DFT results

formula	symmetry	system	method	result
AgCdZnAlS4	I-4	Pd on Ag's site	r²SCAN+rVV10, against HSE06's band edges	donor level below the CBM 2.05 eV; acceptor energy level E<sub>A</sub> measured from the top of the valence band 1.96 eV; deepest defect transition level, from the nearer of the VBM and CBM 0.86 eV; acceptor PL peak energy 1.53 eV; classical capture barrier 1.38 eV
WMgCa<sub>2</sub>O<sub>6</sub>	P2<sub>1</sub>/c	interstitial Cl atom	r²SCAN, against HSE06's band edges	donor level below the CBM 2.79 eV; acceptor energy level E<sub>A</sub> measured from the top of the valence band 3.24 eV; deepest defect transition level, from the nearer of the VBM and CBM 2.06 eV
Zn<sub>2</sub>CdSe<sub>3</sub>	Cc	Tl incorporated on the Zn sublattice	r²SCAN+rVV10, against HSE06's band edges	donor level below the CBM 0.59 eV; deepest defect transition level, from the nearer of the VBM and CBM 0.59 eV
BaCa<sub>6</sub>O<sub>17</sub>P<sub>4</sub>	R-3m	interstitial Mg atom	r²SCAN, against HSE06's band edges	donor level below the CBM 1.67 eV; deepest defect transition level, from the nearer of the VBM and CBM 1.67 eV
wurtzite CdTe	-	interstitial P atom	r²SCAN, against HSE06's band edges	donor level below the CBM 1.08 eV; acceptor energy level E<sub>A</sub> measured from the top of the valence band 1.10 eV; deepest defect transition level, from the nearer of the VBM and CBM 0.47 eV
monoclinic ScBiO<sub>3</sub>	-	interstitial Cl atom	r²SCAN, against HSE06's band edges	donor level below the CBM 2.82 eV; deepest defect transition level, from the nearer of the VBM and CBM 1.07 eV; acceptor energy level E<sub>A</sub> measured from the top of the valence band 1.07 eV
Sc<sub>3</sub>YO<sub>6</sub>	Ia-3	N incorporated on the O sublattice	r²SCAN, against HSE06's band edges	donor level below the CBM 3.75 eV; energy depth of the deepest N-related level 2.16 eV; acceptor energy level E<sub>A</sub> measured from the top of the valence band 2.16 eV